We ran r2SCAN+rVV10 on a GaP(110)/HfSiO4(101) stack, coincidence cell 2 and found that its ideal work of separation (W_sep) is 0.594 J/m2, its shortest nearest-neighbor distance across the interface is 1.97 angstrom and its interfacial dipole shift is 0.436 eV.